Formula & Space group & Case & Method & Theoretical forbidden gap width at the crystal surface [eV] \\
\hline
(100)-oriented B$_{2}$CuO$_{16}$S$_{4}$ surface & #2 & top layer O, then O & r²SCAN & 1.71 \\
Bi3ScSe6 & P21/m & (100) surface, ending in Bi over Se & r2SCAN+rVV10 & 0.91 \\
ZnBeSe2 & Pna21 & (100) surface, ending in ZnBeSe2 over ZnBeSe2 & r²SCAN & 3.05 \\
chalcopyrite copper aluminum disulfide & - & (110) face, CuAlS$_2$ termination above CuAlS$_2$ & r²SCAN & 1.92 \\